GGA-PBEsol predicts that Fe$_4$Pd$_3$Pt (space group C222) (remark: another spin order may be lower) has a total magnetic moment of 13.01 μB/formula unit.

r²SCAN predicts that MnHf$_3$N$_4$ (space group I4/mmm) has a magnetic moment per formula unit of 0.00 μB.

r²SCAN predicts that PbZnO$_2$ (space group P6$_3$mc) has a total spin moment of 0.00 μB/formula unit.

r²SCAN+rVV10 gives Ba$_2$Ga$_7$Sn (space group P4mm) a total spin moment of 0.00 μB/formula unit.

r²SCAN predicts that K$_4$Ge$_2$SiTe$_6$ (space group P1) has a net moment per formula unit of 0.00 μB.

r²SCAN+rVV10 predicts that PrC12Br2 (space group Immm) (remark: 4f moments left out) has a total magnetic moment of 0.00 μB per formula unit.

HSE predicts that GdPdSb$_2$ (space group P4/nmm) (remark: other calculations of this phase find no net moment) has a magnetic moment of 7.13 μB/formula unit.

GGA-PBE predicts that Rb$_2$TlCrSe$_3$ (space group Ama2) has a total magnetic moment per formula unit of 0.00 μB.

r²SCAN predicts that Li$_2$MgTiO$_4$ (space group P4$_1$22) has a net moment of 0.00 μB/formula unit.

HISS gives LiFe$_2$Si (space group Fm-3m) (remark: another spin order may be lower) a net magnetic moment of 6.39 μB/formula unit.

r²SCAN gives LiCu3S3 (space group R-3) a net moment of 0.00 μB/formula unit.

TM predicts that VPt2S6 (space group P-3m1) (remark: another spin order may be lower) has a net moment per formula unit of 1.08 μB.

r²SCAN gives Ag2MgO2 (space group I-42d) a total spin moment of 0.00 μB/formula unit.

r²SCAN gives Y$_5$ThCo$_3$C$_6$ (space group Imm2) a magnetic moment of 0.00 μB/formula unit.

LDA (VWN) predicts that Pd3AgCoIn (space group P3m1) (remark: another spin order may be lower) has a magnetic moment of 1.92 μB per formula unit.

PW91 gives MnTaP$_2$ (space group P-3m1) (remark: another spin order may be lower) a total magnetic moment of 1.91 μB/formula unit.

r²SCAN gives AlWReO$_8$ (space group Cm) a total spin moment of 0.00 μB/formula unit.

r²SCAN gives HfOsBe (space group P-62m) a total magnetic moment per formula unit of 0.00 μB.

HSE predicts that SrRuO3 (space group Imma) has a net magnetic moment of 2.0 μB per formula unit.

MS2 gives VHfS$_3$Se (space group P3m1) (remark: another spin order may be lower) a magnetic moment per formula unit of 1.03 μB.

GGA-PBEsol predicts that TiCu (space group Pmma) has a net magnetic moment of 0.25 μB/formula unit.

r²SCAN predicts that Sr$_3$ZnSn$_3$ (space group Imm2) has a total spin moment of 0.00 μB per formula unit.

r²SCAN predicts that Mg$_2$AuI$_5$ (space group C2/m) has a total moment μ$_{tot}$ of 0.00 μB per formula unit.

r²SCAN predicts that K$_2$Th$_2$P$_3$F (space group R-3m) has a magnetic moment of 0.00 μB per formula unit.

r²SCAN+rVV10 gives RbAuCl$_2$ (space group I4/mcm) a net magnetic moment of 0.00 μB per formula unit.

GGA-PBE predicts that SrV2O4 (space group C2/m) has a magnetic moment of 0.00 μB/formula unit.

r²SCAN predicts that CaCuNiF$_6$ (space group P-31c) (remark: another spin order may be lower) has a total spin moment of 3.00 μB/formula unit.

GGA-PBE gives tungsten dioxydichloride (WO$_2$Cl$_2$) (space group Fmm2) a magnetic moment of 0.00 μB/formula unit.

r²SCAN gives Hf$_2$IrCu (space group Fm-3m) a total magnetic moment of 0.00 μB/formula unit.

r²SCAN predicts that Sr2MgWO6 (space group I4/m) has a magnetic moment of 0.00 μB per formula unit.

GGA-PBEsol predicts that zinc blende ZnS has a total magnetic moment of 0.00 μB per formula unit.

r²SCAN gives Fe6GaSi (space group P4/mmm) a magnetic moment of 13.44 μB/formula unit.